Calculations on VAu4 (I4/m) with r2SCAN meta-GGA yield a nearest neighbours (Au–Au) of 2.83 Å and a nearest neighbours (V–Au) of 2.85 Å.
Calculations on K2CeCoO4 (I-4) with r2SCAN+U yield a nearest neighbours (Co–O) of 1.98 Å, a nearest neighbours (Ce–O) of 2.12 Å and a nearest neighbours (K–O) of 2.68 Å.
Calculations on Ca₂Pt₇GaAs₃ (I-4m2) with r2SCAN meta-GGA yield a nearest neighbours (Pt–As) of 2.37 Å, a nearest neighbours (Pt–Ga) of 2.77 Å, a nearest neighbours (Pt–Pt) of 2.77 Å and a nearest neighbours (Ca–Pt) of 3.08 Å.
Calculations on MnAl₂ (Cmcm) with r2SCAN meta-GGA yield a nearest neighbours (Al–Al) of 2.63 Å and a nearest neighbours (Mn–Al) of 2.66 Å.
Calculations on Cd₂AuPuO₆ (C2/m) with r2SCAN meta-GGA yield a nearest neighbours (Pu–O) of 1.89 Å, a nearest neighbours (Au–O) of 1.99 Å and a nearest neighbours (Cd–O) of 2.18 Å.
With r2SCAN meta-GGA, we obtain for Hf₆Fe₅Zn (Immm) a nearest neighbours (Hf–Fe) of 2.71 Å and a nearest neighbours (Hf–Zn) of 2.78 Å.
Calculations on Fr₂Sn₃Te₅ (C2/m) with r2SCAN+rVV10 yield a nearest neighbours (Sn–Te) of 2.83 Å and a nearest neighbours (Fr–Te) of 3.85 Å.
Calculations on Sc₈CoAu₂ (C2/m) with r2SCAN meta-GGA yield a nearest neighbours (Sc–Co) of 2.64 Å and a nearest neighbours (Sc–Au) of 2.70 Å.
With r2SCAN meta-GGA, we obtain for La5Mg2Al (I4/mmm) a nearest neighbours (La–Al) of 3.46 Å, a nearest neighbours (La–La) of 3.46 Å and a nearest neighbours (La–Mg) of 3.46 Å.
With r2SCAN meta-GGA, we obtain for Ba₂GaHP₄O₁₄ (P-1) a nearest neighbours (H–O) of 1.21 Å, a nearest neighbours (P–O) of 1.50 Å, a nearest neighbours (Ga–O) of 1.95 Å and a nearest neighbours (Ba–O) of 2.68 Å.
With r2SCAN+U+rVV10, we obtain for CsMn2InBr6 (C2/c) a nearest neighbours (Mn–Br) of 2.46 Å, a nearest neighbours (In–Br) of 3.17 Å and a nearest neighbours (Cs–Br) of 3.62 Å.
With r2SCAN meta-GGA, we obtain for La₂FeSn₄ (Amm2) a nearest neighbours (Fe–Sn) of 2.56 Å, a nearest neighbours (Sn–Sn) of 2.97 Å and a nearest neighbours (La–Sn) of 3.35 Å.
Calculations on TlTaOI₄ (C2) with r2SCAN+rVV10 yield a nearest neighbours (Ta–O) of 1.86 Å, a nearest neighbours (Ta–I) of 2.77 Å and a nearest neighbours (Tl–I) of 3.49 Å.
With r2SCAN meta-GGA, we obtain for NbPt₅Zn (P4/mmm) a nearest neighbours (Pt–Zn) of 2.56 Å, a nearest neighbours (Nb–Pt) of 2.77 Å and a nearest neighbours (Pt–Pt) of 2.77 Å.
With r2SCAN meta-GGA, we obtain for Sc₄RhCu₃ (Pmmm) a nearest neighbours (Sc–Rh) of 2.78 Å and a nearest neighbours (Sc–Cu) of 2.80 Å.
With r2SCAN+U+rVV10, we obtain for CoFeCl₄ (P-42c) a nearest neighbours (Co–Cl) of 2.28 Å and a nearest neighbours (Fe–Cl) of 2.32 Å.
With r2SCAN+rVV10, we obtain for RbMnZrSe₃ (Cmcm) a nearest neighbours (Mn–Se) of 2.45 Å, a nearest neighbours (Zr–Se) of 2.75 Å and a nearest neighbours (Rb–Se) of 3.40 Å.
With r2SCAN+U, we obtain for NaCa₂VF₈ (Cmmm) a nearest neighbours (V–F) of 1.93 Å, a nearest neighbours (Na–F) of 2.15 Å and a nearest neighbours (Ca–F) of 2.20 Å.
Calculations on YZr2Zn2 (Cmcm) with r2SCAN meta-GGA yield a nearest neighbours (Zr–Zn) of 2.83 Å and a nearest neighbours (Y–Zn) of 2.98 Å.
With r2SCAN+U, we obtain for Ag₄MgMo₂Te₈O₂₄ (P1) a nearest neighbours (Mo–O) of 1.71 Å, a nearest neighbours (Te–O) of 1.84 Å, a nearest neighbours (Mg–O) of 2.06 Å and a nearest neighbours (Ag–O) of 2.21 Å.
With r2SCAN+rVV10, we obtain for Rb2PaPu2Se6 (C2/m) a nearest neighbours (Pa–Se) of 2.87 Å, a nearest neighbours (Pu–Se) of 2.93 Å and a nearest neighbours (Rb–Se) of 3.45 Å.
Calculations on LaMg2Bi3 (Pmc21) with r2SCAN+rVV10 yield a nearest neighbours (Mg–Bi) of 2.84 Å and a nearest neighbours (La–Bi) of 3.31 Å.
Calculations on PdO2 (P63mc) with r2SCAN+rVV10 yield a nearest neighbours (Pd–O) of 2.01 Å.
Calculations on ScIBr (P2₁/m) with r2SCAN+rVV10 yield a nearest neighbours (Sc–Br) of 2.76 Å and a nearest neighbours (Sc–I) of 2.91 Å.